SnCo4Sc5 (#123) / PBEsol / C44: 46.76 GPa / VRH Poisson's ratio: 0.297 / polycrystalline P-wave velocity: 5.482 km/s / v_t (polycrystal): 2.947 km/s / elastic Debye temperature θ_D: 388.7 K
AgPt2B (#160) / PBEsol / C44: 51.53 GPa